Simulation summary

PBEsol predicts that KRhSSe (R3m) has a unit cell volume (hexagonal axes) of 252.4 Å³ and a number of atoms in the cell of 12.
HSE06 gives CaGa2O4 (R-3m, no. 166) a volume of the conventional unit cell (hexagonal axes) of 257.0 Å³ and a number of atoms in the cell of 21.
r²SCAN gives CaCu8As4 (I4/m, no. 87) a unit cell volume of 404.3 Å³ and a number of formula units Z of 2.
r2SCANh predicts that R-Nb2O5 (C2/m, no. 12) has a volume of the conventional unit cell (Z = 2) of 194.9 Å³ and a volume per atom of 13.92 Å³.
LDA gives Cs2Li4Br3Cl3 (I222, no. 23) a unit cell volume of 604.7 Å³ and a number of atoms in the cell of 24.
HSE06 predicts that MgIn2CdCl6 (R3, no. 146) has a unit cell volume (hexagonal axes) of 792.0 Å³, a number of formula units Z of 3 and a volume per atom of 26.40 Å³.
mBEEF predicts that WRu3 (Imm2, no. 44) has a volume of the unit cell of 110.2 Å³ and a number of atoms in the cell of 8.
r2SCAN+D3(BJ) gives Hf2Sn3S10 (P-3m1, no. 164) a unit cell volume of 341.2 Å³, a number of formula units Z of 1 and a volume per atom of 22.75 Å³.